Computed values

With PET-OMAD-S (machine-learned potential), we obtain for K₂S (space group Pnma) a cell volume V of 358.2 Å³, a number of formula units Z of 4 and a volume per atom of 29.85 Å³.
Calculations on YTeF (space group Cmcm) with HISS yield a cell volume of 297.9 Å³ and a number of formula units Z of 4.
Calculations on Hf₂TaSi₉C₁₂ (space group P31m) with GFN1-xTB (tight binding) yield a cell volume V (Z = 1) of 297.2 Å³.
Calculations on Ca₃SnSe₄ (space group Pm-3m) with r2SCAN+rVV10 yield a volume of the unit cell of 208.6 Å³ and a number of formula units Z of 1.
With PBE, we obtain for wurtzite InN (space group P6₃mc) a unit cell volume (4 atoms) of 64.37 Å³.
Calculations on NiAs-type PtBi (space group P6₃/mmc) with LDA yield a unit cell volume (4 atoms) of 89.91 Å³.
Calculations on Mg3TaAu4 (space group P4/mmm) with PBEsol yield a volume of the conventional unit cell of 137.0 Å³ and a number of formula units Z of 1.
Calculations on Be₅Se₂Te₃ (space group I-4m2) with MS2 yield a unit cell volume of 400.9 Å³ and a number of atoms in the cell of 20.
Calculations on Rb7Au4Br (space group Cm) with r²SCAN yield a unit cell volume (24 atoms) of 1084 Å³.
With PBEsol, we obtain for HMnO₂ (space group Pmn2₁) (remark: not the ground state) a conventional cell volume (8 atoms) of 65.14 Å³.
Calculations on InAlGa₂O₆ (space group Cm) with MACE-MPA-0+D3(BJ) (machine-learned potential) yield a cell volume V (20 atoms) of 224.2 Å³.
Calculations on WMoS₃Se (space group P3m1) with r2SCAN+rVV10 yield a cell volume V (6 atoms) of 112.3 Å³ and a volume per atom of 18.71 Å³.
Calculations on Sr₄ON₂ (space group I4/mmm) with r²SCAN yield a volume of the conventional unit cell (Z = 2) of 301.8 Å³.
With PBEsol, we obtain for CrB (space group Cmcm) a volume of the conventional unit cell of 65.04 Å³, a number of atoms in the cell of 8 and a volume per atom of 8.130 Å³.
Calculations on NaCuP2O7 (space group Cc) with r²SCAN yield a unit cell volume (44 atoms) of 589.6 Å³.
With r2SCAN+rVV10, we obtain for Hg₂As₃Br (space group C2/c) a conventional cell volume of 610.3 Å³, a number of atoms in the cell of 24 and a volume per atom of 25.43 Å³.
With PET-OMat-S (machine-learned potential), we obtain for Pb3SnTe4 (space group Cmmm) a unit-cell volume of 557.8 Å³ and a number of formula units Z of 2.
Calculations on Zr₃BN₅ (space group P-62m) with r²SCAN yield a volume of the unit cell (27 atoms) of 314.6 Å³.
Calculations on PbO₂ (space group C2/m) with PBEsol yield a unit cell volume (Z = 6) of 266.0 Å³.
Calculations on MnCdSb₂S₂ (space group Pm) with PBEsol (remark: doubtful) yield a conventional cell volume of 129.6 Å³ and a number of formula units Z of 1.
Calculations on HfTaTi₂N₄ (space group I4/mmm) with PBEsol yield a cell volume (16 atoms) of 163.0 Å³.
Calculations on C₁₃H₁₉NO₂ (space group P-1) with r2SCAN+rVV10 yield a cell volume V (70 atoms) of 556.5 Å³.
With LDA, we obtain for SnCdSe2 (space group P63mc) a unit-cell volume (8 atoms) of 219.5 Å³.
With r2SCAN+U, we obtain for Fe₁₅MoO₂₄ (space group P-3m1) a unit cell volume (Z = 1) of 436.4 Å³.